## GaZn (P4/mmm)
r2SCAN meta-GGA results
bare Drude plasma energy: 12.24 eV
lowest of the three principal unscreened plasma energies: 11.55 eV
lowest-energy plasmon: 13.45 eV
plasmonic figure of merit −ε′/ε″ at 633 nm: 1.8
opaque-surface solar absorptance α_sol: 10 %
luminous transmittance of a 10 nm thick film: 9 %

## NiInGa2 (Cmcm)
r2SCAN meta-GGA results
bare Drude plasma energy: 5.82 eV
lowest of the three principal unscreened plasma energies: 5.42 eV
lowest-energy plasmon: 13.97 eV
plasmonic figure of merit −ε′/ε″ at 633 nm: 0.29
opaque-surface solar absorptance α_sol: 31 %
luminous transmittance of a 10 nm thick film: 12 %

## Al9MgNi3 (C2/m)
r2SCAN meta-GGA results
bare Drude plasma energy: 4.29 eV
lowest of the three principal unscreened plasma energies: 4.17 eV
lowest-energy plasmon: 16.89 eV
plasmonic figure of merit −ε′/ε″ at 633 nm: 0.31
opaque-surface solar absorptance α_sol: 31 %
luminous transmittance of a 10 nm thick film: 14 %

## PSiW2 (P4mm)
r2SCAN meta-GGA results
bare Drude plasma energy: 5.11 eV
lowest of the three principal unscreened plasma energies: 5.00 eV
lowest-energy plasmon: 23.64 eV
opaque-surface solar absorptance α_sol: 48 %
luminous transmittance of a 10 nm thick film: 21 %
spectral width of the indefinite-permittivity range: 0.00 eV